DFT results

| Crystal | Symmetry | Functional | Remark | Magnetisation with non-collinear order allowed [T] | net magnetisation per magnetic atom with non-collinear spins allowed [μB] |
|---|---|---|---|---|---|
| Tc₃ScCu₃PrO₁₂ | No. 148 | r²SCAN+U+rVV10 | 4f moments left out | 0.19 | 0.58 |